Q: What does PET-MAD-S 1.6 (machine-learned potential) give for Ti3MoCN in C2?
A: The unit-cell volume is 151.6 Å³ and the number of atoms in the cell is 12.

Q: What does vdW-DF2 give for the mercury manganese telluride HgMnTe2 in #156 (remark: not the ground state)?
A: The unit-cell volume (Z = 1) is 149.1 Å³.

Q: What does DFT-HSE06 give for the barium samarium indium selenide Ba2SmInSe5 in #36?
A: The unit-cell volume (36 atoms) is 1108 Å³.

Q: What does DFT (LDA) give for MoNbAl6 intermetallic in #65?
A: The unit-cell volume (Z = 2) is 239.5 Å³.

Q: What does r²SCAN+rVV10 give for Br2CGd3Te in #98?
A: The unit-cell volume (56 atoms) is 1437 Å³ and the volume per atom is 25.66 Å³.

Task: estimate the DFT-PBEsol result for the indium aluminum nitride InAlN2 in #166.
Answer: unit-cell volume (hexagonal axes) 125.1 Å³, number of formula units Z 3 and volume per atom 10.42 Å³

Q: What does GFN1-xTB (tight binding) give for ordered Ge0.5Si0.5C in #160 (remark: doubtful: it relaxed to a cell whose proportions differ from the given one's by over 8%)?
A: The unit-cell volume (hexagonal axes) is 218.5 Å³ and the number of atoms in the cell is 12.

Q: What does DFT-PBEsol give for the magnesium zinc gallium oxide MgZnGa4O8 in #216?
A: The unit-cell volume is 584.0 Å³ and the number of atoms in the cell is 56.

Task: estimate the DFT-HSE06 result for the barium lanthanum copper oxide BaLaCu2O4 in #51.
Answer: unit-cell volume (16 atoms) 242.4 Å³ and volume per atom 15.15 Å³

Task: estimate the DFT (LDA) result for the gallium lutetium oxide GaLuO3 in #160.
Answer: unit-cell volume (hexagonal axes, Z = 3) 183.3 Å³

Q: What does DFT-PBE give for NbMn2Al intermetallic in #225?
A: The unit-cell volume (Z = 4) is 215.8 Å³ and the volume per atom is 13.48 Å³.

Q: What does WC give for Rb2Au2Se3S in Amm2?
A: The unit-cell volume is 440.5 Å³ and the number of formula units Z is 2.

Task: estimate the BLYP result for green phase BaCuO5Sm2.
Answer: unit-cell volume (Z = 4) 556.9 Å³

Task: estimate the DFT-r2SCAN result for Sc3InN4 in Pm-3m.
Answer: unit-cell volume (8 atoms) 93.77 Å³

Q: What does PET-OMAD-S (machine-learned potential) give for V16ON in Cmmm?
A: The unit-cell volume (36 atoms) is 437.4 Å³.

Q: What does DFT-r2SCAN give for ScNi2Al2 in P4/nmm?
A: The unit-cell volume is 149.9 Å³, the number of atoms in the cell is 10 and the volume per atom is 14.99 Å³.

Q: What does rSCAN give for BCdMg2N3 in #194?
A: The unit-cell volume (Z = 2) is 191.3 Å³.

Task: estimate the DFT-r2SCAN result for the hafnium cadmium aluminum nitride Hf8Cd2Al2N5 in #160.
Answer: unit-cell volume (hexagonal axes) 778.3 Å³ and number of atoms in the cell 51

Q: What does DFT-r2SCAN give for GaLiSSe in #24?
A: The unit-cell volume (16 atoms) is 345.2 Å³.

Q: What does r²SCAN+rVV10 give for S3Se3VZr2 in #156?
A: The unit-cell volume is 203.6 Å³ and the number of formula units Z is 1.

Q: What does BEEF-vdW give for TaPt2Ni intermetallic in #139?
A: The unit-cell volume is 119.6 Å³, the number of formula units Z is 2 and the volume per atom is 14.95 Å³.

Q: What does DFT-r2SCAN give for K3NaZn2Se4 in Cm?
A: The unit-cell volume is 561.8 Å³ and the number of formula units Z is 2.

Q: What does rev-vdW-DF2 give for Cd2SSe in Amm2?
A: The unit-cell volume is 184.7 Å³ and the number of formula units Z is 2.

Task: estimate the DFT-r2SCAN result for the rubidium copper magnesium fluoride RbCuMgF6 in #74.
Answer: unit-cell volume (Z = 4) 516.2 Å³